{"compound": "GeScBiTe4", "space_group": "I-4m2", "method": "DFT-PBEsol", "unit-cell volume [Å³]": 428.7, "number of atoms in the cell": 14, "volume per atom [Å³]": 30.62}
{"compound": "Sn4Ge2Se3Te3", "space_group": "P2/m", "method": "DFT-PBEsol", "conventional cell volume [Å³]": 323.0, "number of atoms in the cell": 12}
{"compound": "Pd6ScSb", "space_group": "P4/mmm", "method": "DFT-PBEsol", "unit cell volume [Å³]": 124.3, "number of atoms in the cell": 8, "volume per atom [Å³]": 15.54}
{"compound": "Zr2Sb", "space_group": "C2/m", "method": "DFT-r2SCAN", "cell volume V [Å³]": 271.9, "number of atoms in the cell": 12}
{"compound": "InAg", "space_group": "P-6m2", "method": "PET-MAD-S 1.6 (machine-learned potential)", "unit cell volume [Å³]": 41.30, "number of formula units Z": 1}
{"compound": "Ba4GaTaO8", "space_group": "Cmmm", "method": "MACE-MPA-0 (machine-learned potential)", "cell volume V [Å³]": 457.0, "number of formula units Z": 2, "volume per atom [Å³]": 16.32}
{"compound": "CuBS2", "space_group": "I-42d", "method": "SevenNet-0+D3(BJ) (machine-learned potential)", "conventional cell volume [Å³]": 219.8, "number of formula units Z": 4, "volume per atom [Å³]": 13.74}
{"compound": "BiSbTe3", "space_group": "P2_1/m", "method": "PBE+D3(BJ)", "volume of the unit cell [Å³]": 326.5, "number of atoms in the cell": 10}
{"compound": "SOCl2", "space_group": "P2_1/c", "method": "HSE06+D3", "unit cell volume (16 atoms) [Å³]": 418.6}
{"compound": "Mg6Se5S", "space_group": "C2/m", "method": "r2SCAN+rVV10", "unit cell volume [Å³]": 475.7, "number of atoms in the cell": 24}
{"compound": "Ba5Sb2O2", "space_group": "P4/mmm", "method": "DFT-r2SCAN", "cell volume V (9 atoms) [Å³]": 303.3}
{"compound": "Y2SnS5", "space_group": "Imm2", "method": "DFT-r2SCAN", "unit cell volume [Å³]": 423.0, "number of atoms in the cell": 16}
{"compound": "MoWO6", "space_group": "P4/mmm", "method": "DFT-r2SCAN", "cell volume (8 atoms) [Å³]": 109.1}
{"compound": "Mo3TaS8", "space_group": "Imm2", "method": "PBE+D3(BJ)", "cell volume [Å³]": 421.6, "number of formula units Z": 2, "volume per atom [Å³]": 17.56}
{"compound": "Cd3MgBa2Ge4", "space_group": "C222", "method": "DFT-HSE06", "unit cell volume [Å³]": 500.4, "number of formula units Z": 2, "volume per atom [Å³]": 25.02}
{"compound": "Al2Ga2Sc3N7", "space_group": "R3m", "method": "r2SCAN+D3(BJ)-ATM", "volume of the conventional unit cell (hexagonal axes, 42 atoms) [Å³]": 413.6, "volume per atom [Å³]": 9.847}
{"compound": "Sn2Ga3Ba3SbO14", "space_group": "P321", "method": "DFT-r2SCAN", "cell volume V (Z = 1) [Å³]": 354.7}
{"compound": "MoLiNF5", "space_group": "P-1", "method": "DFT-r2SCAN", "conventional cell volume (16 atoms) [Å³]": 231.5, "volume per atom [Å³]": 14.47}
{"compound": "Hf2WRu", "space_group": "P4/mmm", "method": "OFR2", "unit-cell volume (4 atoms) [Å³]": 69.00, "volume per atom [Å³]": 17.25}
{"compound": "Sc4AsPSb2", "space_group": "P4/mmm", "method": "r2SCAN+SOC", "unit-cell volume [Å³]": 181.1, "number of formula units Z": 1}
{"compound": "SiGeO4", "space_group": "I41md", "method": "SevenNet-0 (machine-learned potential)", "volume of the conventional unit cell [Å³]": 212.5, "number of formula units Z": 4}
{"compound": "SiGe7", "space_group": "R3", "method": "GFN1-xTB (tight binding)", "unit-cell volume (hexagonal axes) [Å³]": 533.3, "number of formula units Z": 3}
{"compound": "lanarkite (Pb2SO5)", "method": "DFT-PBEsol", "conventional cell volume [Å³]": 498.1, "number of formula units Z": 4}
{"compound": "Ga3RbTe4", "space_group": "Pbam", "method": "r2SCAN+rVV10", "unit cell volume (Z = 4) [Å³]": 1056}